{"compound": "Hf2AlB6", "space_group": "P6/mmm", "method": "a learned potential, harmonic, at constant volume, without any electrons' part, on a structure that the potential relaxed and DFT didn't", "harmonic heat capacity at 298 K by a learned potential [J/(mol K)]": 143.1}
{"compound": "Ba4SI3", "space_group": "R-3m, rhombohedral", "method": "a learned potential, harmonic, at constant volume, without any electrons' part, on a structure that the potential relaxed and DFT didn't", "harmonic heat capacity at 298 K by a learned potential [J/(mol K)]": 195.2}
{"compound": "InSiPS2", "space_group": "P63mc, hexagonal", "method": "PET-MAD, harmonic, at constant volume, on a structure that the potential relaxed and DFT didn't", "harmonic heat capacity at 298 K by a learned potential [J/(mol K)]": 107.0}
{"compound": "CoGaAl", "space_group": "Cmcm", "method": "PET-MAD, harmonic, at constant volume, on a structure that the potential relaxed and DFT didn't", "harmonic heat capacity at 298 K by a learned potential [J/(mol K)]": 66.3}
{"compound": "Ca2Mn3O8", "space_group": "C2/m, monoclinic", "method": "a learned potential, harmonic, at constant volume, without any electrons' part, on a structure that the potential relaxed and DFT didn't", "harmonic heat capacity at 298 K by a learned potential [J/(mol K)]": 235}
{"compound": "LN-type zinc metastannate (ZnSnO3)", "method": "a learned potential, harmonic, at constant volume, without any electrons' part, on a structure that the potential relaxed and DFT didn't", "harmonic heat capacity at 298 K by a learned potential [J/(mol K)]": 95.0}
{"compound": "InTiIrO5", "space_group": "P-1, triclinic", "method": "PET-MAD, harmonic, at constant volume, on a structure that the potential relaxed and DFT didn't", "harmonic heat capacity at 298 K by a learned potential [J/(mol K)]": 150.4}